Calculated properties

At the DFT-HSE06 level, CdBiO2I (P21/m) shows a volume of the conventional unit cell of 234.8 Å³ and a number of atoms in the cell of 10.